Compound, Space group, Theory, Remark, Result
Ca2SnGeSe4, P2/m, LDA, -, unit cell volume 195.8 Å³; number of formula units Z 1
triclinic Sn2ZnCl6, "P-1, no. 2", r²SCAN, -, unit cell volume 506.0 Å³; number of formula units Z 2; volume per atom 28.11 Å³
orthorhombic NbY2LaO7, "Cmcm, no. 63", SevenNet-0 (machine-learned potential), -, unit cell volume 616.7 Å³; number of atoms in the cell 44
monoclinic Sn2PbBaO6, "Cm, no. 8", MACE-MPA-0+D3(BJ) (machine-learned potential), -, unit cell volume (20 atoms) 284.0 Å³
rhombohedral BiScSr2O6, "R-3, no. 148", SevenNet-0 (machine-learned potential), -, "unit cell volume (hexagonal axes, 30 atoms) 431.6 Å³"
Y2SiBr2, R-3m, HSE06+D3(BJ), -, unit cell volume (hexagonal axes) 409.5 Å³; number of formula units Z 3
orthorhombic RhEuAs2, "Pnma, no. 62", PBE+U, -, unit cell volume (Z = 4) 349.4 Å³; volume per atom 21.84 Å³
hexagonal HfNbCSn, "P-6m2, no. 187", rev-vdW-DF2, -, unit cell volume 131.2 Å³; number of formula units Z 2; volume per atom 16.40 Å³
orthorhombic Zn4YBa, "Immm, no. 71", vdW-DF3-opt2, -, unit cell volume 278.0 Å³; number of formula units Z 2
cubic Hg3BeS4, "P-43m, no. 215", HSE06, -, unit cell volume 180.0 Å³; number of atoms in the cell 8; volume per atom 22.50 Å³
monoclinic CuLi2O3, "C2/m, no. 12", r2SCAN+U, -, unit cell volume (24 atoms) 199.2 Å³; volume per atom 8.300 Å³
PtPd2Ni, Pmm2, PET-OMat-S (machine-learned potential), -, unit cell volume 57.44 Å³; number of atoms in the cell 4; volume per atom 14.36 Å³
monoclinic KTeOF3, "P21, no. 4", r²SCAN, -, unit cell volume 230.5 Å³; number of formula units Z 2; volume per atom 19.21 Å³
triclinic TiZrS4Br3Cl, "P1, no. 1", vdW-DF-C09, -, unit cell volume 238.0 Å³; number of formula units Z 1
tetragonal Ag2Ir4MoTi, "P-4m2, no. 115", r²SCAN, -, unit cell volume (Z = 1) 119.9 Å³
orthorhombic Na2S5, "Pnma, no. 62", r2SCAN+rVV10, -, unit cell volume 628.3 Å³; number of atoms in the cell 28; volume per atom 22.44 Å³
orthorhombic Ti2NbZrSi4, "Pmm2, no. 25", PET-OMat-S (machine-learned potential), -, unit cell volume 128.5 Å³; number of formula units Z 1; volume per atom 16.06 Å³
monoclinic Zn4Sr7BaS12, "Pm, no. 6", PET-MAD-S 1.6+D3(BJ) (machine-learned potential), -, unit cell volume 565.7 Å³; number of formula units Z 1
tetragonal HfZrO4, "P4/mmm, no. 123", SevenNet-0 (machine-learned potential), -, unit cell volume 66.77 Å³; number of formula units Z 1
wurtzite GaN, "P63mc, no. 186", PBE0, -, unit cell volume 45.44 Å³; number of formula units Z 2; volume per atom 11.36 Å³
trigonal Sc2AlLaO6, "P-3m1, no. 164", SevenNet-0 (machine-learned potential), -, unit cell volume (10 atoms) 133.4 Å³
Ru2GaP, P21, PET-MAD-S 1.6+D3(BJ) (machine-learned potential), -, unit cell volume (8 atoms) 108.8 Å³
In2Al3P2As3, R3m, r²SCAN, -, "unit cell volume (hexagonal axes, 30 atoms) 718.7 Å³"
cubic NiO, "Fm-3m, no. 225", SevenNet-l3i5 (machine-learned potential), not the ground state, unit cell volume (Z = 4) 75.33 Å³